According to r2SCAN+rVV10 shifted to the HSE06 gap, Rb3LaPu2S6 (C2/m) has a theoretical energy difference ΔE (absorption onset minus band gap) of 0.54 eV, a threshold energy for direct absorption of 10 per micrometer of 3.69 eV, a direct absorption coefficient at 589 nm of 0.00 per μm and an ideal solar conversion efficiency of a 0.5 micron thick PV cell without phonon-assisted absorption of 7.1 %. At the r2SCAN+U shifted to the HSE06 gap level, MgMn5Cr(PO4)6 (P1) shows a theoretical energy difference ΔE (absorption onset minus band gap) of 0.07 eV, a threshold energy for direct absorption of 10 per micrometer of 2.78 eV, a direct absorption coefficient at 589 nm of 0.00 per μm and an ideal solar conversion efficiency of a 0.5 micron thick PV cell without phonon-assisted absorption of 11.3 %. According to r2SCAN shifted to the HSE06 gap with spin–orbit coupling, CsBiSe2 (R-3m) has a theoretical energy difference ΔE (absorption onset minus band gap) of 0.40 eV, a threshold energy for direct absorption of 10 per micrometer of 1.83 eV, a direct absorption coefficient at 589 nm of 17 per μm and an ideal solar conversion efficiency of a 0.5 micron thick PV cell without phonon-assisted absorption of 21.4 %. At the r2SCAN+U shifted to the HSE06 gap level, Sr₃Cr₂O₈ (C2, #5) shows a theoretical energy difference ΔE (absorption onset minus band gap) of 0.05 eV, a threshold energy for direct absorption of 10 per micrometer of 2.50 eV, a direct absorption coefficient at 589 nm of 0.00 per μm and an ideal solar conversion efficiency of a 0.5 micron thick PV cell without phonon-assisted absorption of 10.8 %. According to r2SCAN+U shifted to the HSE06 gap, BaLaBiNiO₆ (P1, #1) has a theoretical energy difference ΔE (absorption onset minus band gap) of 0.70 eV, a threshold energy for direct absorption of 10 per micrometer of 3.09 eV, a direct absorption coefficient at 589 nm of 0.15 per μm and an ideal solar conversion efficiency of a 0.5 micron thick PV cell without phonon-assisted absorption of 10.6 %. At the r2SCAN shifted to the HSE06 gap level, Li2CaRhF8 (Cmmm) shows a theoretical energy difference ΔE (absorption onset minus band gap) of 0.79 eV, a threshold energy for direct absorption of 10 per micrometer of 4.80 eV, a direct absorption coefficient at 589 nm of 0.00 per μm and an ideal solar conversion efficiency of a 0.5 micron thick PV cell without phonon-assisted absorption of 1.9 %. At the r2SCAN+rVV10 shifted to the HSE06 gap level, Cs₃TlSe₃ (C2/m, #12) shows a theoretical energy difference ΔE (absorption onset minus band gap) of 0.10 eV, a threshold energy for direct absorption of 10 per micrometer of 2.82 eV, a direct absorption coefficient at 589 nm of 0.00 per μm and an ideal solar conversion efficiency of a 0.5 micron thick PV cell without phonon-assisted absorption of 11.6 %. At the r2SCAN+rVV10 shifted to the HSE06 gap level, Ge8Te7Se (R3m) shows a theoretical energy difference ΔE (absorption onset minus band gap) of 0.30 eV, a threshold energy for direct absorption of 10 per micrometer of 1.17 eV, a direct absorption coefficient at 589 nm of 110 per μm and an ideal solar conversion efficiency of a 0.5 micron thick PV cell without phonon-assisted absorption of 17.3 %. According to r2SCAN+rVV10 shifted to the HSE06 gap, CsRbSe2 (P-62m) has a theoretical energy difference ΔE (absorption onset minus band gap) of 0.54 eV, a threshold energy for direct absorption of 10 per micrometer of 4.86 eV, a direct absorption coefficient at 589 nm of 0.10 per μm and an ideal solar conversion efficiency of a 0.5 micron thick PV cell without phonon-assisted absorption of 9.5 %. According to r2SCAN shifted to the HSE06 gap, AuInS₂ (P2/c, #13) has a theoretical energy difference ΔE (absorption onset minus band gap) of 0.54 eV, a threshold energy for direct absorption of 10 per micrometer of 2.85 eV, a direct absorption coefficient at 589 nm of 1.4 per μm and an ideal solar conversion efficiency of a 0.5 micron thick PV cell without phonon-assisted absorption of 14.8 %. At the r2SCAN shifted to the HSE06 gap with spin–orbit coupling level, GeSb₂Se₄ (R3̄m, #166) shows a theoretical energy difference ΔE (absorption onset minus band gap) of 0.32 eV, a threshold energy for direct absorption of 10 per micrometer of 1.16 eV, a direct absorption coefficient at 589 nm of 74 per μm and an ideal solar conversion efficiency of a 0.5 micron thick PV cell without phonon-assisted absorption of 5.5 %. At the r2SCAN+rVV10 shifted to the HSE06 gap level, Na₂Ga₂Te₃S (C2, #5) shows a theoretical energy difference ΔE (absorption onset minus band gap) of 0.16 eV, a threshold energy for direct absorption of 10 per micrometer of 3.19 eV, a direct absorption coefficient at 589 nm of 0.00 per μm and an ideal solar conversion efficiency of a 0.5 micron thick PV cell without phonon-assisted absorption of 7.7 %.